Simulation summary

When Tl₃Ca₂USe₆ (space group No. 12) is calculated with r²SCAN+rVV10, the effective mass of electrons is 5.60 m_e.
We ran r²SCAN+D3(BJ) on Fr₂AsOF₅ (space group No. 107) (at p = 4.5 GPa) and found that its effective mass of electrons is 0.69 m_e.
When C₂₀H₂₄N₄O₈ (space group No. 2) is calculated with r²SCAN+rVV10, the effective mass of electrons is 14.00 m_e.
We ran r2SCAN on Ba₄SbI₂Cl₃ (space group No. 8) and found that its effective mass of electrons is 0.51 m_e.
We ran r2SCAN on ordered Ga₀.₅Al₀.₅BAs₂ (space group No. 1) and found that its effective mass of electrons is 0.20 m_e.
When a 2D sheet of In₂SSe₂ (space group No. 12) (layer count 2) is calculated with HISS, the effective mass of electrons is 0.19 m_e.
When CuAgCdSnS₄ (space group No. 82) is calculated with r2SCAN, the effective mass of electrons is 0.08 m_e.
When C₁₀H₄O₂S₂ (space group No. 14) is calculated with r²SCAN+rVV10, the effective mass of electrons is 2.50 m_e.
We ran OFR2 on Pb₃Mg₂S₃Se₂ (space group No. 160) and found that its effective mass of electrons is 0.30 m_e.
We ran r2SCAN on BaMgS₂ (space group No. 63) and found that its effective mass of electrons is 0.49 m_e.
We ran r²SCAN+U on BaCuFeF7 (space group C2) and found that its effective mass of electrons is 36.00 m_e.
When CsTlI₂ (space group No. 160) is calculated with r2SCAN, the effective mass of electrons is 0.41 m_e.